Calculated properties

Calculations on tetragonal N4TeZn3 (No. 121) with DFT-HSE06 (remark: without LO-TO splitting) yield a highest-frequency Γ mode without LO–TO splitting of 718 cm^-1.
With DFT-r2SCAN, we obtain for tetragonal Co4Hf5Mn (No. 123) a nearest-neighbour Hf–Mn distance of 2.71 angstrom and a nearest-neighbour Hf–Co distance of 2.72 angstrom.
Calculations on monoclinic AgBaS3Y (No. 11) with r2SCAN+rVV10 yield an elastic stiffness constant C11 of 67.1 GPa, an elastic stiffness constant C12 of 36.2 GPa, an elastic stiffness constant C13 of 37.0 GPa, an elastic stiffness constant C22 of 116 GPa, an elastic stiffness constant C23 of 35.2 GPa and an elastic stiffness constant C33 of 103 GPa.
With r2SCAN+rVV10, we obtain for CaPb5Te6 (C2/m) an energy above the convex hull of 9 meV/atom, a cohesive energy of 3.45 eV/atom, a ρ_calc of 7.51 g/cm3 and a formation energy with SOC of -0.641 eV/atom.
In experiments on O2Zr (Pnma), the bulk modulus is 332 GPa (cotunnite). Calculations on cotunnite-type O2Zr with DFT-r2SCAN yield an incompressibility of 240 GPa.
With DFT-r2SCAN, we obtain for argyrodite Cu8S6Si a bulk modulus of 80.1 GPa.
Calculations on tetragonal AlHf4Pd (No. 97) with DFT-r2SCAN yield a V/N of 20 Å³/atom.
Calculations on monoclinic CaH4Sr (No. 11) with DFT-r2SCAN yield a shear modulus of elasticity of 28 GPa and an elastic modulus of 68 GPa.
Calculations on monoclinic Al9Ir2 (No. 14) (T = 300 K) with DFT-r2SCAN yield a cubic force at classical thermal amplitudes (% of harmonic) of 16, a percent of heat-carrying phonon scattering due to four-phonon processes of 18 and a coherences' conductivity κ_C as a percentage of total lattice thermal conductivity of 14.
Calculations on monoclinic H3NRb2Sn2 (No. 14) with r2SCAN+rVV10 yield a V/N of 24 Å³/atom.
With DFT-r2SCAN, we obtain for a (001)-oriented surface of monoclinic Ni6RhZr2 (No. 12) (18.0 Å thick film) an E_vac − E_F of 4.8 eV.
With r2SCAN+U, we obtain for tetragonal CrMgO10Si4 (No. 130) a principal component of the electric field gradient at the magnesium site of 0.67 ×10²¹ V/m², an electric field gradient asymmetry η at the magnesium nucleus of 0.00, a magnitude of the Mg quadrupole coupling constant of 3.23 MHz, a highest Mg NQR frequency of 0.970 MHz, a principal component of the electric field gradient at the chromium site of 4.51 ×10²¹ V/m² and an electric field gradient asymmetry η at the chromium nucleus of 0.00.
With DFT-r2SCAN, we obtain for monoclinic CaLa2O6Pt (No. 14) a theoretical minimum vertical band gap in the presence of SOC of 2.65 eV.
Calculations on the point defect V_{Cu} in wurtz-stannite Cu2S4SiZn (in the growth environment that most promotes this defect) with r2SCAN with HSE06 band edges yield a defect formation energy at the valence band maximum (q = 0) of 0.86 eV and a defect formation energy at the valence band maximum (q = -1) of 1.02 eV.
Calculations on the point defect V_{Te} in trigonal BiGaO6Te (No. 149) with r2SCAN with HSE06 band edges yield a (−/2−) thermodynamic transition level above the valence band edge of 1.10 eV, a (−/2−) thermodynamic transition level below the conduction band edge of 2.49 eV, a (2−/5−) thermodynamic transition level above the valence band edge of 1.29 eV, a (2−/5−) thermodynamic transition level below the conduction band edge of 2.30 eV, a (5−/6−) thermodynamic transition level above the valence band edge of 1.34 eV and a (5−/6−) thermodynamic transition level below the conduction band edge of 2.24 eV.
Calculations on rhombohedral CaCl6Na2V (No. 146) with r2SCAN+U yield a theoretical smallest direct gap of 3.30 eV.
Calculations on orthorhombic CuDyPbSe3 (No. 62) with DFT-r2SCAN yield an electron occupation of the 6s subshell per lead atom of 2.0, a band center ε_6s − E_VBM of occupied Pb states of -7.81 eV, an electron occupation of the 6p subshell per lead atom of 1.5, an electron occupation of the 5d subshell per dysprosium atom of 1.9, an electron occupation of the 3d subshell per copper atom of 9.7 and a band center ε_3d − E_VBM of occupied Cu states of -1.90 eV.
With DFT-r2SCAN, we obtain for monoclinic Cu6NiPd2 (No. 12) an elastic stiffness constant C11 of 210 GPa, an elastic stiffness constant C12 of 155 GPa, an elastic stiffness constant C13 of 147 GPa, an elastic stiffness constant C22 of 209 GPa, an elastic stiffness constant C23 of 149 GPa and an elastic stiffness constant C33 of 219 GPa.
Calculations on cubic ErHO (No. 216) with DFT-HSE06 (remark: 4f levels left out) yield a theoretical band-gap energy of 5.0 eV.
With DFT-r2SCAN, we obtain for TaNb3Mn8 (P1) a density of states at the Fermi level of 0.79 per eV per atom.
With r2SCAN with HSE06 band edges, we obtain for the point defect Ce_{Na} in cubic Na3O3Sb (No. 217) a ZPL for capture of a valence-band hole (initial charge state +1) of 2.08 eV, a relaxation energy E_rel (hole capture, initial charge +1) of 0.39 eV, a mean phonon energy ħω for hole capture at q = +1 of 68 meV, a Huang–Rhys factor (lower bound) for hole capture in the +1 charge state of 5.7 and a PL peak position for radiative hole capture by the +1 charge state of 1.69 eV.
Calculations on monoclinic C6F4O2 (No. 14) with r2SCAN+rVV10 yield an energy above the convex hull of 407 meV/atom, a cohesive energy of 5.41 eV/atom and a ρ_calc of 2.17 g/cm3.
Calculations on InGeO3 (P-31m) with DFT-r2SCAN yield an energy above the convex hull of 82 meV/atom, a cohesive energy of 4.63 eV/atom and a ρ_calc of 5.36 g/cm3.
With HSE06 with spin–orbit coupling, we obtain for p-type transport in rhombohedral BiSb3Te6 (No. 160) a Seebeck coefficient (1e+20 cm⁻³ doping, 900 K) of 176 uV/K.
With DFT-r2SCAN, we obtain for orthorhombic Mn3SiV2 (No. 65) an optical dielectric constant (real part, 633 nm) of 8.2 and an imaginary dielectric function ε_2(633 nm) of 22.
With DFT-r2SCAN, we obtain for orthorhombic Ag3Au5 (No. 65) a silver 4d density of states at the Fermi energy per eV per silver atom of 0.038 and a gold 5d density of states at the Fermi energy per eV per gold atom of 0.080.
Calculations on MgCdCu2 (Fm-3m) with DFT-PBEsol yield a room-temperature resistivity of 5 μΩ cm.
Calculations on a neutral In vacancy in Pt3In7 (Im-3m) (site 16f at 0.16 0.16 0.16, In-rich) with DFT-r2SCAN yield a defect formation energy (no ionic relaxation) of 2.23 eV and a change in total magnetic moment of 0.0 Bohr magnetons.
With r2SCAN+rVV10, we obtain for tetragonal Fe2SSe (No. 99) a vibrational Helmholtz free energy at 50 K of 37 meV/atom, a vibrational Helmholtz free energy at 100 K of 33 meV/atom, a vibrational Helmholtz free energy at 200 K of 17 meV/atom, a vibrational Helmholtz free energy at 298 K of -10 meV/atom, a vibrational Helmholtz free energy at 600 K of -134 meV/atom and a vibrational Helmholtz free energy at 1000 K of -358 meV/atom.
Calculations on In4Sb2S9 (P-3c1) with r2SCAN with spin–orbit coupling yield a spin-splitting energy ΔE (VB) of 0.00 meV, a linear-in-k valence-band spin-splitting parameter of 0.00 eV Å, a spin-splitting energy ΔE (CB) of 0.00 meV and a linear spin-splitting coefficient of the conduction band of 0.00 eV Å.
With rVV10, we obtain for trigonal STeV (No. 156) a frequency of the lowest Γ-point optical mode (negative values denote imaginary frequencies) of 19.12 cm^-1.
Calculations on YAlN2 (Pna21) with DFT-r2SCAN yield a shear modulus of elasticity of 57 GPa and an elastic modulus of 153 GPa.